Simulation summary

We ran r2SCAN on Be1 Fe2 W1 (Fm-3m, No. 225) and found that its cell volume (Z = 4) is 187.5 Å³.
When Ge1 Ni3 Pd3 Si5 (P4mm, No. 99) is calculated with HSE06, the cell volume (12 atoms) is 155.8 Å³.
When N1 Ti1 (P6_3/mmc, No. 194) is calculated with SCAN+rVV10, the cell volume is 39.14 Å³ and the number of formula units Z is 2.
We ran PET-MAD-S 1.6 (machine-learned potential) on Al2 Rh1 Ti1 (P3m1, No. 156) and found that its cell volume is 61.40 Å³ and its number of atoms in the cell is 4.
We ran GFN1-xTB (tight binding) on C1 Ge3 Si2 (I-4m2, No. 119) and found that its cell volume is 236.3 Å³ and its number of formula units Z is 2.
We ran LDA on O4 Sn1 Ti1 (I-4m2, No. 119) and found that its cell volume (12 atoms) is 151.1 Å³ and its volume per atom is 12.59 Å³.
We ran r2SCAN on B1 Li1 O3 Zn1 (C2/c, No. 15) and found that its cell volume (48 atoms) is 465.6 Å³ and its volume per atom is 9.700 Å³.
When Cr1 Ga2 Sc1 Se6 (Pmn2_1, No. 31) is calculated with r2SCAN+rVV10, the cell volume (Z = 4) is 981.2 Å³.
When Dy1 Pt2 Si1 (Pnma, No. 62) is calculated with PBE, the cell volume (16 atoms) is 282.9 Å³.
When Cu1 In1 Sn2 (R3m, No. 160) is calculated with r2SCAN, the cell volume (hexagonal axes, 12 atoms) is 292.0 Å³.
We ran RPBE on C4 Si3 Ti1 (R3m, No. 160) and found that its cell volume (hexagonal axes) is 273.5 Å³, its number of formula units Z is 3 and its volume per atom is 11.40 Å³.
We ran r2SCAN on Ag1 Ga2 La1 Zn1 (I-4m2, No. 119) and found that its cell volume (10 atoms) is 203.1 Å³.
We ran PBEsol+SOC on Ag1 Mg1 Y2 (Fm-3m, No. 225) and found that its cell volume (Z = 4) is 393.1 Å³.
When Cd3 S3 Te2 Zn2 (I-4m2, No. 119) is calculated with PBEsol, the cell volume is 518.4 Å³ and the number of formula units Z is 2.
When Ba2BN2Br (R-3m) is calculated with r2SCAN, the cell volume (hexagonal axes) is 459.2 Å³ and the number of atoms in the cell is 18.
We ran r2SCAN+rVV10 on Cr1 Ta2 Te6 (P-1, No. 2) and found that its cell volume is 1005 Å³ and its number of formula units Z is 4.
We ran SevenNet-0 (machine-learned potential) on Al1 In1 S3 (R3c, No. 161) and found that its cell volume (hexagonal axes) is 594.9 Å³ and its number of atoms in the cell is 30.
When As2 Mn2 O7 (C2, No. 5) is calculated with PBE, the cell volume is 286.0 Å³ and the number of atoms in the cell is 22.
When ZrSnO4 (P2/c) is calculated with r2SCAN+rVV10, the cell volume (12 atoms) is 145.3 Å³.
When Cd1 Mg2 S3 Se3 Zn3 (P31m, No. 157) is calculated with PBE, the cell volume is 285.6 Å³ and the number of formula units Z is 1.
We ran PET-OMAD-S (machine-learned potential) on LaScO3 (R3c) (remark: doubtful) and found that its cell volume (hexagonal axes) is 401.9 Å³ and its number of formula units Z is 6.
When Sr2FeNpO6 (P21/c) is calculated with r2SCAN+U, the cell volume is 276.0 Å³ and the number of atoms in the cell is 20.
When C2 Si1 Ta1 (P-4m2, No. 115) is calculated with r2SCAN, the cell volume is 97.69 Å³ and the number of atoms in the cell is 8.
We ran r2SCAN+U on C2 Mn1 O6 Sr1 (P2_1/m, No. 11) and found that its cell volume (20 atoms) is 229.8 Å³ and its volume per atom is 11.49 Å³.
We ran r2SCAN on Ge1 N4 Si2 (P-3, No. 147) and found that its cell volume is 462.0 Å³ and its number of atoms in the cell is 42.
We ran AM05 on Hg4 S1 Se3 (P-43m, No. 215) and found that its cell volume is 233.1 Å³ and its number of atoms in the cell is 8.
We ran CHGNet 0.3.0 (machine-learned potential) on Zr3Si (P42/n) and found that its cell volume (Z = 8) is 664.5 Å³.
We ran r2SCAN on Au2 Ba1 Th2 (I4/mmm, No. 139) and found that its cell volume is 298.1 Å³ and its number of atoms in the cell is 10.
We ran PET-OMAD-S (machine-learned potential) on V2CuPtPd12 (I4/mmm) and found that its cell volume is 451.5 Å³ and its number of formula units Z is 2.
We ran MACE-MPA-0 (machine-learned potential) on Al6 Cu5 Ir1 (Pmmm, No. 47) and found that its cell volume is 159.1 Å³, its number of atoms in the cell is 12 and its volume per atom is 13.26 Å³.
We ran r2SCAN on O16 Pt1 Zn15 (Cm, No. 8) and found that its cell volume is 766.7 Å³ and its number of atoms in the cell is 64.
When P2 Sr2 Zn1 (P-6m2, No. 187) is calculated with PBE, the cell volume is 130.4 Å³ and the number of atoms in the cell is 5.